Computed values

With r²SCAN, we obtain for ordered In0.2Al0.8As0.4Sb0.6 in Cm (+2% uniaxial strain parallel to [010]) a lowest q = 0 optical phonon frequency ν_opt (minus sign if imaginary) of 46.77 cm^-1.
Calculations on TlCdCsF4 in I4mm (lattice fixed to that of CsMgTlF4) with PET-MAD-S 1.6 (machine-learned potential) yield a lowest q = 0 optical phonon frequency ν_opt (minus sign if imaginary) of -41.08 cm^-1.